Compound & Space group & Theory & Result \\
\hline
B$_{3}$C$_{3}$Sc & R$\bar{3}$c & r2SCAN meta-GGA & volume of the unit cell (hexagonal axes, 42 atoms) 431.3 Å³ \\
TaVN2 & P-6m2 & DFT (PBE) & volume of the unit cell (4 atoms) 39.53 Å³ \\
Ag$_{2}$LaSi$_{2}$ & P4/nmm & r2SCAN meta-GGA & volume of the unit cell 200.7 Å³; number of formula units Z 2 \\
Ge$_{5}$N$_{18}$Ti$_{10}$ & Cm & r2SCAN meta-GGA & volume of the unit cell (66 atoms) 698.3 Å³ \\
CaNiPtSi$_{2}$ & I$\bar{4}$m2 & DFT-LDA & volume of the unit cell 157.1 Å³; number of formula units Z 2 \\
Te5Se & C2 & rVV10 & volume of the unit cell 408.6 Å³; number of formula units Z 2 \\
YbCd2 & P63/mmc & r2SCAN meta-GGA & volume of the unit cell (Z = 4) 289.8 Å³ \\
A15 Cr$_{3}$Rh & Pm$\bar{3}$n & r2SCAN+SOC & volume of the unit cell 96.89 Å³; number of atoms in the cell 8; volume per atom 12.11 Å³ \\